TaFeP2 (space group Pnma) / r²SCAN / magnetization 0.40 T / spin polarization at the Fermi level -38 %
Mn7Ti(PO4)12 (space group P1, no. 1) / r2SCAN+U / magnetic moment per atom 0.01 μB/atom
rutile-type chromium(IV) oxide / optB86b-vdW / spin magnetic moment of Cr 1.74 μB
Hf3Ni4Bi2Sb2 (space group I-42m) / r²SCAN / maximum thickness-shear electromechanical coupling coefficient k² 0.0 % / thin-film piezo coefficient e31f (max.) 0.07 C/m² / maximum thin-film energy harvesting figure of merit 0.02 GPa